Simulation summary

hexagonal CeHICl (P6₃mc, #186) was studied in r2SCAN+rVV10, where its magnitude of CQ(I) equals 113 MHz, its highest-frequency I NQR line equals 34.0 MHz, its Vzz(Cl) equals -0.23 ×10²¹ V/m², its (Vxx − Vyy)/Vzz at the Cl site equals 0.76, its magnitude of CQ(Cl) equals 0.457 MHz and its highest-frequency Cl NQR line equals 0.250 MHz. monoclinic Ca-Mg-Ti compound CaMg₁₄Ti (Pm, #6) was studied in r²SCAN, where its magnitude of CQ(Ti) equals 8.14 MHz and its highest-frequency Ti NQR line equals 1.74 MHz. ThCr2Si2-type BaNi₂As₂ was studied in r²SCAN, where its magnitude of CQ(Ni) equals 3.30 MHz, its highest-frequency Ni NQR line equals 1.65 MHz, its Vzz(As) equals 3.81 ×10²¹ V/m², its (Vxx − Vyy)/Vzz at the As site equals 0.00, its magnitude of CQ(As) equals 28.7 MHz and its highest-frequency As NQR line equals 14.3 MHz. Within r²SCAN, Ti2Pd2Zn (P4/mbm) is found to have a magnitude of CQ(Pd) of 116 MHz, a highest-frequency Pd NQR line of 34.7 MHz, a Vzz(Zn) of 4.17 ×10²¹ V/m², a (Vxx − Vyy)/Vzz at the Zn site of 0.00, a magnitude of CQ(Zn) of 12.3 MHz and a highest-frequency Zn NQR line of 3.69 MHz. Within r2SCAN+rVV10, monoclinic RbKPoSe₄ (Cm, #8) is found to have a magnitude of CQ(K) of 1.23 MHz, a highest-frequency K NQR line of 0.663 MHz, a Vzz(Po) of -241 ×10²¹ V/m² and a (Vxx − Vyy)/Vzz at the Po site of 0.03. monoclinic Cs₂NaCo(CN)₆ (P2₁/c, #14) was studied in r²SCAN, where its magnitude of CQ(Na) equals 0.432 MHz, its highest-frequency Na NQR line equals 0.225 MHz, its Vzz(Co) equals -0.20 ×10²¹ V/m², its (Vxx − Vyy)/Vzz at the Co site equals 0.53, its magnitude of CQ(Co) equals 2.06 MHz and its highest-frequency Co NQR line equals 0.428 MHz. Ca2ZrVO6 (C2/m) was studied in r2SCAN+U, where its magnitude of CQ(Zr) equals 20.9 MHz, its highest-frequency Zr NQR line equals 5.79 MHz, its Vzz(V) equals 6.76 ×10²¹ V/m², its (Vxx − Vyy)/Vzz at the V site equals 0.04, its magnitude of CQ(V) equals 8.50 MHz and its highest-frequency V NQR line equals 1.82 MHz. tetragonal Sr-Ca-Mg compound SrCaMg (P4/nmm, #129) was studied in r²SCAN, where its magnitude of CQ(Ca) equals 0.062 MHz, its highest-frequency Ca NQR line equals 0.013 MHz, its Vzz(Mg) equals -0.23 ×10²¹ V/m², its (Vxx − Vyy)/Vzz at the Mg site equals 0.00, its magnitude of CQ(Mg) equals 1.09 MHz and its highest-frequency Mg NQR line equals 0.327 MHz. Within r²SCAN, tetragonal scandium zirconium tin carbide (Sc₂ZrSnC) (P4/mmm, #123) is found to have a magnitude of CQ(Zr) of 116 MHz, a highest-frequency Zr NQR line of 34.7 MHz, a Vzz(Sn) of 0.28 ×10²¹ V/m², a (Vxx − Vyy)/Vzz at the Sn site of 0.00, a Vzz(C) of -0.59 ×10²¹ V/m² and a (Vxx − Vyy)/Vzz at the C site of 0.00. tetragonal Ca-Mg-Ag compound CaMg₂Ag₂ (I4/mmm, #139) was studied in r²SCAN, where its magnitude of CQ(Mg) equals 0.201 MHz, its highest-frequency Mg NQR line equals 0.060 MHz, its Vzz(Ag) equals -5.87 ×10²¹ V/m² and its (Vxx − Vyy)/Vzz at the Ag site equals 0.00. triclinic C₁₅H₁₁NO₄S (P1̄, #2) was studied in r2SCAN+rVV10, where its magnitude of CQ(S) equals 4.93 MHz and its highest-frequency S NQR line equals 2.53 MHz. Within r²SCAN, Mn2Co2Ir2GaAl (P-4m2) is found to have a magnitude of CQ(Ga) of 6.44 MHz, a highest-frequency Ga NQR line of 3.23 MHz, a Vzz(Al) of 0.52 ×10²¹ V/m², a (Vxx − Vyy)/Vzz at the Al site of 0.13, a magnitude of CQ(Al) of 1.85 MHz and a highest-frequency Al NQR line of 0.553 MHz. orthorhombic strontium calcium rhodium phosphide (SrCa₂Rh₆P₆) (Immm, #71) was studied in r²SCAN, where its magnitude of CQ(Ca) equals 0.712 MHz and its highest-frequency Ca NQR line equals 0.144 MHz. tetragonal Hf-Mo-Ir compound Hf₂MoIr (P4/mmm, #123) was studied in r²SCAN, where its magnitude of CQ(Hf) equals 213 MHz, its Vzz(Mo) equals -6.54 ×10²¹ V/m² and its (Vxx − Vyy)/Vzz at the Mo site equals 0.00. Within r²SCAN, SrCaAg4In2 (R-3m) is found to have a magnitude of CQ(Ca) of 0.810 MHz, a highest-frequency Ca NQR line of 0.173 MHz, a Vzz(In) of 12.3 ×10²¹ V/m², a (Vxx − Vyy)/Vzz at the In site of 0.00, a magnitude of CQ(In) of 230 MHz and a highest-frequency In NQR line of 38.3 MHz. Within r²SCAN, Y8CoIn3 (P63mc) is found to have a magnitude of CQ(In) of 98.7 MHz and a highest-frequency In NQR line of 15.6 MHz. tetragonal Mg-Zr-Ti compound MgZrTi₂ (P4mm, #99) was studied in r²SCAN, where its magnitude of CQ(Zr) equals 28.5 MHz and its highest-frequency Zr NQR line equals 8.54 MHz. monoclinic calcium europium iodide (CaEuI₄) (P2/m, #10) was studied in r2SCAN+rVV10, where its magnitude of CQ(Eu) equals 44.6 MHz and its highest-frequency Eu NQR line equals 12.4 MHz. Within r2SCAN+rVV10, orthorhombic cesium scandium americium selenide (CsScAmSe₅) (Cmcm, #63) is found to have a magnitude of CQ(Sc) of 5.35 MHz and a highest-frequency Sc NQR line of 1.10 MHz. Ba3AsN (P63/mmc) was studied in r2SCAN+rVV10, where its magnitude of CQ(As) equals 21.9 MHz, its highest-frequency As NQR line equals 11.0 MHz, its Vzz(N) equals -0.59 ×10²¹ V/m², its (Vxx − Vyy)/Vzz at the N site equals 0.00, its magnitude of CQ(N) equals 0.290 MHz and its highest-frequency N NQR line equals 0.217 MHz. tripod kagome Gd₃Mg₂Sb₃O₁₄ was studied in r²SCAN, where its magnitude of CQ(Sb) equals 202 MHz and its highest-frequency Sb NQR line equals 59.9 MHz. Within r2SCAN+rVV10, monoclinic barium magnesium chloride (Ba₂MgCl₆) (P2₁/c, #14) is found to have a magnitude of CQ(Mg) of 3.36 MHz and a highest-frequency Mg NQR line of 0.922 MHz. Within r2SCAN+rVV10, monoclinic KScP₂Se₇ (C2, #5) is found to have a magnitude of CQ(Sc) of 7.35 MHz, a highest-frequency Sc NQR line of 1.57 MHz, a Vzz(P) of 2.74 ×10²¹ V/m² and a (Vxx − Vyy)/Vzz at the P site of 0.18. Within r²SCAN, trigonal hafnium niobium tin boride (HfNbSnB) (P3̄m1, #164) is found to have a magnitude of CQ(Nb) of 5.52 MHz, a highest-frequency Nb NQR line of 0.920 MHz, a Vzz(Sn) of -30.1 ×10²¹ V/m² and a (Vxx − Vyy)/Vzz at the Sn site of 0.00. Within r2SCAN+rVV10, monoclinic RbCu₂BrCl₂ (P2₁/m, #11) is found to have a magnitude of CQ(Cu) of 16.1 MHz, a highest-frequency Cu NQR line of 8.98 MHz, a Vzz(Br) of 17.4 ×10²¹ V/m², a (Vxx − Vyy)/Vzz at the Br site of 0.37, a magnitude of CQ(Br) of 130 MHz and a highest-frequency Br NQR line of 66.5 MHz. trigonal thallium iron iridium oxide (TlFeIrO₆) (P312, #149) was studied in r2SCAN+U, where its magnitude of CQ(O) equals 4.68 MHz and its highest-frequency O NQR line equals 1.29 MHz. triclinic cesium gallium chloride (CsGaCl₃) (P1̄, #2) was studied in r2SCAN+rVV10, where its magnitude of CQ(Ga) equals 40.6 MHz and its highest-frequency Ga NQR line equals 20.6 MHz. BaPd8As4 (I4/m) was studied in r²SCAN, where its magnitude of CQ(As) equals 44.0 MHz and its highest-frequency As NQR line equals 23.0 MHz. Within r2SCAN+rVV10, monoclinic Ba₆AsS₂I₃ (C2/m, #12) is found to have a magnitude of CQ(S) of 1.22 MHz and a highest-frequency S NQR line of 0.610 MHz. La4CoZn (F-43m) was studied in r²SCAN, where its magnitude of CQ(Zn) equals 1.17 MHz and its highest-frequency Zn NQR line equals 0.351 MHz. Within r²SCAN, trigonal lanthanum gallium zirconium oxide (La₃Ga₅ZrO₁₄) (P321, #150) is found to have a magnitude of CQ(Zr) of 25.8 MHz and a highest-frequency Zr NQR line of 7.74 MHz. tetragonal Ba-Zn-Al-Sn compound Ba₂Zn₃AlSn₄ (P4̄m2, #115) was studied in r²SCAN, where its magnitude of CQ(Al) equals 4.65 MHz and its highest-frequency Al NQR line equals 1.39 MHz.